According to DFT-r2SCAN, Sr2Zn5Ga3 (P-4m2, no. 115) has an absorption cross section per unit volume of a small sphere in water from 400 to 700 nm of 17 μm²/μm³ and an absorption cross section per unit volume of a small sphere in water from 700 to 1350 nm of 5.5 μm²/μm³.
At the DFT-r2SCAN level, ordered Mg1.5Zn1.5Ag (Pmmm, no. 47) shows an absorption cross section per unit volume of a small sphere in water from 400 to 700 nm of 8.4 μm²/μm³ and an absorption cross section per unit volume of a small sphere in water from 700 to 1350 nm of 2.5 μm²/μm³.
At the DFT-r2SCAN level, Mg2Pd3P (R-3m, no. 166) shows an absorption cross section per unit volume of a small sphere in water from 400 to 700 nm of 20 μm²/μm³ and an absorption cross section per unit volume of a small sphere in water from 700 to 1350 nm of 5.3 μm²/μm³.
At the DFT-r2SCAN level, Mn2VSn (Fm-3m, no. 225) shows an absorption cross section per unit volume of a small sphere in water from 400 to 700 nm of 11 μm²/μm³ and an absorption cross section per unit volume of a small sphere in water from 700 to 1350 nm of 3.0 μm²/μm³.
At the DFT-r2SCAN level, W2AlGe3 (P4mm, no. 99) shows an absorption cross section per unit volume of a small sphere in water from 400 to 700 nm of 6.6 μm²/μm³ and an absorption cross section per unit volume of a small sphere in water from 700 to 1350 nm of 3.8 μm²/μm³.
At the DFT-r2SCAN level, CaBi2TeO8 (Cmmm) shows an absorption cross section per unit volume of a small sphere in water from 400 to 700 nm of 9.5 μm²/μm³ and an absorption cross section per unit volume of a small sphere in water from 700 to 1350 nm of 14 μm²/μm³.
At the DFT-r2SCAN level, Y3Ag5Zn6 (Immm, no. 71) shows an absorption cross section per unit volume of a small sphere in water from 400 to 700 nm of 25 μm²/μm³ and an absorption cross section per unit volume of a small sphere in water from 700 to 1350 nm of 3.6 μm²/μm³.
At the DFT-r2SCAN level, Pd4Pt5Ge4 (I4/m, no. 87) shows an absorption cross section per unit volume of a small sphere in water from 400 to 700 nm of 17 μm²/μm³ and an absorption cross section per unit volume of a small sphere in water from 700 to 1350 nm of 5.3 μm²/μm³.
According to DFT-r2SCAN, ZrRhGe (P-62m, no. 189) has an absorption cross section per unit volume of a small sphere in water from 400 to 700 nm of 8.4 μm²/μm³ and an absorption cross section per unit volume of a small sphere in water from 700 to 1350 nm of 3.2 μm²/μm³.
According to r2SCAN+rVV10, AsTeSe4 (C2/m, no. 12) has an absorption cross section per unit volume of a small sphere in water from 400 to 700 nm of 5.3 μm²/μm³ and an absorption cross section per unit volume of a small sphere in water from 700 to 1350 nm of 2.6 μm²/μm³.
At the DFT-r2SCAN level, Ca2YMgO (P4/mmm, no. 123) shows an absorption cross section per unit volume of a small sphere in water from 400 to 700 nm of 26 μm²/μm³ and an absorption cross section per unit volume of a small sphere in water from 700 to 1350 nm of 8.6 μm²/μm³.
At the DFT-r2SCAN level, BaIrIn (C2/m, no. 12) shows an absorption cross section per unit volume of a small sphere in water from 400 to 700 nm of 18 μm²/μm³ and an absorption cross section per unit volume of a small sphere in water from 700 to 1350 nm of 7.1 μm²/μm³.
According to DFT-r2SCAN, Rh5Zn4In (P4/mmm, no. 123) has an absorption cross section per unit volume of a small sphere in water from 400 to 700 nm of 19 μm²/μm³ and an absorption cross section per unit volume of a small sphere in water from 700 to 1350 nm of 7.8 μm²/μm³.
At the r2SCAN+rVV10 level, Ba3AlO (Pm-3m) shows an absorption cross section per unit volume of a small sphere in water from 400 to 700 nm of 29 μm²/μm³ and an absorption cross section per unit volume of a small sphere in water from 700 to 1350 nm of 12 μm²/μm³.
According to DFT-r2SCAN, Cu6Au2Al (C2/m, no. 12) has an absorption cross section per unit volume of a small sphere in water from 400 to 700 nm of 24 μm²/μm³ and an absorption cross section per unit volume of a small sphere in water from 700 to 1350 nm of 2.1 μm²/μm³.
At the DFT-r2SCAN level, HfFe3Ge2 (P6_3/mmc, no. 194) shows an absorption cross section per unit volume of a small sphere in water from 400 to 700 nm of 17 μm²/μm³ and an absorption cross section per unit volume of a small sphere in water from 700 to 1350 nm of 5.0 μm²/μm³.
At the DFT-r2SCAN level, InGaSn5 (P4/mmm, no. 123) shows an absorption cross section per unit volume of a small sphere in water from 400 to 700 nm of 4.8 μm²/μm³ and an absorption cross section per unit volume of a small sphere in water from 700 to 1350 nm of 1.4 μm²/μm³.
At the DFT-r2SCAN level, LiPrGe (P-62m, no. 189) shows an absorption cross section per unit volume of a small sphere in water from 400 to 700 nm of 14 μm²/μm³ and an absorption cross section per unit volume of a small sphere in water from 700 to 1350 nm of 3.2 μm²/μm³.
At the r2SCAN+rVV10 level, NaCl-type YbTe shows an absorption cross section per unit volume of a small sphere in water from 400 to 700 nm of 6.1 μm²/μm³ and an absorption cross section per unit volume of a small sphere in water from 700 to 1350 nm of 7.8 μm²/μm³.
According to r2SCAN+rVV10, LaAsSe (Cmce, no. 64) has an absorption cross section per unit volume of a small sphere in water from 400 to 700 nm of 11 μm²/μm³ and an absorption cross section per unit volume of a small sphere in water from 700 to 1350 nm of 3.7 μm²/μm³.
At the DFT-r2SCAN level, Hf6NiTe2 (P-62m, no. 189) shows an absorption cross section per unit volume of a small sphere in water from 400 to 700 nm of 14 μm²/μm³ and an absorption cross section per unit volume of a small sphere in water from 700 to 1350 nm of 4.3 μm²/μm³.
At the r2SCAN+rVV10 level, 4Ha-NbSe2 shows an absorption cross section per unit volume of a small sphere in water from 400 to 700 nm of 7.3 μm²/μm³ and an absorption cross section per unit volume of a small sphere in water from 700 to 1350 nm of 3.1 μm²/μm³.
At the DFT-r2SCAN level, Fe2NiCu (Pmmm, no. 47) shows an absorption cross section per unit volume of a small sphere in water from 400 to 700 nm of 16 μm²/μm³ and an absorption cross section per unit volume of a small sphere in water from 700 to 1350 nm of 5.5 μm²/μm³.
According to DFT-r2SCAN, Pd5Ag6 (C2/m, no. 12) has an absorption cross section per unit volume of a small sphere in water from 400 to 700 nm of 21 μm²/μm³ and an absorption cross section per unit volume of a small sphere in water from 700 to 1350 nm of 5.9 μm²/μm³.
According to DFT-r2SCAN, Ti4GeC2Bi (P-6m2) has an absorption cross section per unit volume of a small sphere in water from 400 to 700 nm of 14 μm²/μm³ and an absorption cross section per unit volume of a small sphere in water from 700 to 1350 nm of 6.3 μm²/μm³.
At the DFT-r2SCAN level, MgTaCoIr (F-43m, no. 216) shows an absorption cross section per unit volume of a small sphere in water from 400 to 700 nm of 8.1 μm²/μm³ and an absorption cross section per unit volume of a small sphere in water from 700 to 1350 nm of 4.4 μm²/μm³.
According to DFT-r2SCAN, Y2IrGe2 (C2/m) has an absorption cross section per unit volume of a small sphere in water from 400 to 700 nm of 13 μm²/μm³ and an absorption cross section per unit volume of a small sphere in water from 700 to 1350 nm of 6.7 μm²/μm³.
According to DFT-r2SCAN, TiNb2Si2 (P4/mbm, no. 127) has an absorption cross section per unit volume of a small sphere in water from 400 to 700 nm of 13 μm²/μm³ and an absorption cross section per unit volume of a small sphere in water from 700 to 1350 nm of 4.2 μm²/μm³.
According to DFT-r2SCAN, Sc2Au3Zn (P-3m1) has an absorption cross section per unit volume of a small sphere in water from 400 to 700 nm of 27 μm²/μm³ and an absorption cross section per unit volume of a small sphere in water from 700 to 1350 nm of 4.7 μm²/μm³.
According to r2SCAN+rVV10, La2CoInBi (P4/mmm, no. 123) has an absorption cross section per unit volume of a small sphere in water from 400 to 700 nm of 12 μm²/μm³ and an absorption cross section per unit volume of a small sphere in water from 700 to 1350 nm of 3.8 μm²/μm³.
According to DFT-r2SCAN, Sc3HfPd4 (R-3m, no. 166) has an absorption cross section per unit volume of a small sphere in water from 400 to 700 nm of 30 μm²/μm³ and an absorption cross section per unit volume of a small sphere in water from 700 to 1350 nm of 6.6 μm²/μm³.
According to DFT-r2SCAN, NiRh5S8 (F-43m, no. 216) has an absorption cross section per unit volume of a small sphere in water from 400 to 700 nm of 14 μm²/μm³ and an absorption cross section per unit volume of a small sphere in water from 700 to 1350 nm of 7.9 μm²/μm³.